First-principles data

[r²SCAN] AlNi₄As₃ (space group P-6m2): volume per atom = 13.9 A^3/atom
[r²SCAN+rVV10 with HSE06 band edges] Au(111) on a cubic CdSe(111)A substrate, fit 4 (remark: this method failed a lab check: a barrier's change between two metals on one substrate): electron injection barrier = 0.461 eV, hole injection barrier = 0.929 eV; vs observed: Au on CdSe: Schottky barrier for electrons = 0.49 eV (vacuum-cleaved, photoresponse)
[r²SCAN] MoY₂O₆ (space group I4₁/acd): shortest Mo–O bond length = 1.79 Å, shortest Y–O bond length = 2.22 Å
[r²SCAN+rVV10] CoS₆F₂ (space group P-1): 44 component of the elastic stiffness tensor in Voigt notation = 21.7 GPa, 55 component of the elastic stiffness tensor in Voigt notation = 9.2 GPa, 66 component of the elastic stiffness tensor in Voigt notation = 11.1 GPa, 14 component of the elastic stiffness tensor in Voigt notation = 4.1 GPa, 15 component of the elastic stiffness tensor in Voigt notation = -7.1 GPa, 16 component of the elastic stiffness tensor in Voigt notation = -1.5 GPa
[optPBE-vdW] CoP₂O₆ (space group P-31m) (remark: not the ground state): enthalpy of formation = -1.79 eV atom⁻¹
[r²SCAN with HSE06 band edges] Al₂CS (space group P-4m2), F atom occupying a S lattice site (FS): (+/0) charge transition level above the VBM = 1.15 eV, (+/0) charge transition level below the CBM = 0.04 eV
[r²SCAN] In₅PtNa (space group P4/mmm): number of electrons in occupied 5d states per Pt atom = 9.0, centroid of the occupied Pt 5d PDOS (EF = 0) = -3.66 eV, number of electrons in occupied 5s states per In atom = 1.2, centroid of the occupied In 5s PDOS (EF = 0) = -5.46 eV, number of electrons in occupied 5p states per In atom = 2.0, centroid of the occupied In 5p PDOS (EF = 0) = -3.39 eV
[r²SCAN] AlMgLiH₆ (space group P321): enthalpy of formation = -0.25 eV atom⁻¹; vs observed: formation enthalpy = -186.4 kJ/mol
[r²SCAN+rVV10] C₁₆H₁₂BrNO₅S (space group P-1): me*[100] = 4.2 m0
[r²SCAN] amorphous Fe₅₇Zr₈B₃₅ (remark: a learned potential made the glass): mass density (ρ) = 6.91 g/cm3
[r²SCAN] In₃Ir₂ (space group P-3m1): B0 = 150 GPa
[r²SCAN+rVV10] PdCo₂Se₆ (space group C2/m): CIE 1976 lightness = 77, a* (CIELAB colour) = -3, b* coordinate in CIELAB colour space = -2, CIELAB chroma C* = 3
[r²SCAN] In₅Ir₂Ti₄ (space group P2/m): magnetization M = 0.00 Bohr magnetons per atom
[r²SCAN+rVV10] amorphous Ge₃₀As₁₂Sb₁₃Te₄₅ (remark: a learned potential made the glass; this method failed its lab check; its conductivities tend to be low): thermal conductivity (Allen-Feldman, 300 K) = 0.153 W/(m·K), thermal diffusivity at 300 K = 0.119 mm²/s
[HSE06+SOC] Pt₂Y₂O₇ (space group Fd-3m), free carriers (electrons): Seebeck coefficient (1e+18 cm⁻³ doping, 300 K) = -552 μV K⁻¹, Seebeck coefficient (1e+19 cm⁻³ doping, 300 K) = -355 μV K⁻¹, Seebeck coefficient (1e+20 cm⁻³ doping, 300 K) = -170 μV K⁻¹, Seebeck coefficient (1e+21 cm⁻³ doping, 300 K) = -48 μV K⁻¹
[r²SCAN] Bi₂In₈Zn (space group Immm): bandgap calculated with spin–orbit coupling (SOC) = 0.00 eV
[r²SCAN] BaRh2B2 (space group Fddd): σ_abs/V for a small spherical nanoparticle in water at λ = 400–700 nm = 15 μm²/μm³, σ_abs/V for a small spherical nanoparticle in water at λ = 700–1350 nm = 6.5 μm²/μm³
[r²SCAN] Ru₆ScP₄ (space group P-6m2), (10-10) facet, outermost layer Ru, subsurface 2 Ru: E_vac − EF = 4.74 eV
[HSE06+SOC] Pb2AuI7 (space group P-1), holes: Seebeck coefficient (1e+18 cm⁻³ doping, 300 K) = 605 μV K⁻¹, Seebeck coefficient (1e+19 cm⁻³ doping, 300 K) = 407 μV K⁻¹, Seebeck coefficient (1e+20 cm⁻³ doping, 300 K) = 215 μV K⁻¹, Seebeck coefficient (1e+21 cm⁻³ doping, 300 K) = 79 μV K⁻¹
[r²SCAN+rVV10] Au₂RbP (space group Cmcm): calculated density = 7.50 g/cm3
[r²SCAN] CuTi₃ (space group P4/mmm) (remark: metallic, and in good metals electrons carry most of the heat): ratio of bulk modulus to shear modulus = 2.23, vl = 6.05 km/s, S-wave velocity VS = 3.20 km/s, vm = 3.58 km/s, Debye temperature = 426 K, amorphous limit of the lattice thermal conductivity = 1.1 W/(m·K)
[r²SCAN with HSE06 band edges] wurtzite-stannite SnCdCu₂S₄, Cd vacancy (VCd), in the growth environment that most promotes this defect (remark: further charges may be stable): E_f(q = 0, EF = E_VBM) = 2.25 eV, E_f(q = -2, EF = E_VBM) = 2.60 eV
[r²SCAN] Sn₃Ba₂Ge (space group Pmm2): number of electrons in occupied 4s states per Ge atom = 1.6, centroid of the occupied Ge 4s PDOS (EF = 0) = -8.25 eV, number of electrons in occupied 4p states per Ge atom = 3.2, centroid of the occupied Ge 4p PDOS (EF = 0) = -2.50 eV
[r²SCAN with HSE06 band edges] hexagonal Al₂SrO₄ (space group P6₃), O vacancy (VO), Wyckoff position 6c at (0.09, 0.37, 0.51), growth conditions giving the defect its lowest formation energy (remark: further charges may be stable): E_f(q = +2, EF = E_VBM) = -6.30 eV, E_f(q = +1, EF = E_VBM) = -2.56 eV, E_f(q = 0, EF = E_VBM) = 0.82 eV
[r²SCAN+SOC] C₁₁H₁₅N₃O₇ (space group P-1): spin-splitting energy ΔE (VB) = 0.00 meV, valence-band spin-splitting coefficient α = 0.00 eV Å, CB spin splitting = 0.00 meV, conduction-band spin-splitting coefficient α = 0.00 eV Å
[r²SCAN] Mo₂K₂O₇ (space group C2/m): mean net atomic charge of K from Bader analysis = 0.89 e, mean net atomic charge of Mo from Bader analysis = 2.71 e, mean net atomic charge of O from Bader analysis = -1.03 e
[r²SCAN] AuNiTi (space group I4mm): Fermi-level density of states = 0.41 per eV per atom
[r²SCAN] NiPd₃Co₄ (space group Immm): magnetization M = 1.18 Bohr magnetons per atom
[DD-RSH-CAM] ZnPb₅S₃Se₃ (space group R3): computed minimum vertical band gap = 2.200 eV
[HSE06] amorphous N₅₇.₁₄Si₄₂.₈₆, interstitial Co atom (Coᵢ), site-averaged (remark: this method missed its lab check in oxides; a learned potential made the glass): vertical charge transition level above the VBM, charge +2 to +1 = 1.91 eV, vertical CTL (+2 → +1) depth from the CBM = 2.30 eV, vertical charge transition level above the VBM, charge +1 to +2 = 0.31 eV, vertical CTL (+1 → +2) depth from the CBM = 3.91 eV
[r²SCAN+rVV10] body-centered cubic W(100) with a TiAl(110) overlayer, fit 3: work of separation = 4.70 J/m2, shortest film–substrate distance = 2.50 Å, contact potential difference Φ(film) − Φ(substrate) = -0.278 eV
[r²SCAN and r²SCAN+rVV10] Al₇Te₁₀ (space group R32): ordinary refractive index = 2.617, refractive index for light polarized along the c axis = 2.691